Simulation summary

At the r2SCAN+D3(BJ)-ATM level, Ta4W5 in No. 139 shows a unit cell volume of 298.7 Å³ and a number of formula units Z of 2.

According to PBE, rutile tungsten dioxide in No. 136 has a unit-cell volume of 67.42 Å³, a number of formula units Z of 2 and a volume per atom of 11.24 Å³.

According to r2SCAN+rVV10, Cs2CdPb4 in C2 has a conventional cell volume of 662.1 Å³, a number of atoms in the cell of 14 and a volume per atom of 47.29 Å³.

According to r2SCAN+U, KAg2CeI6 in No. 148 has a unit-cell volume (hexagonal axes) of 1348 Å³, a number of formula units Z of 3 and a volume per atom of 44.95 Å³.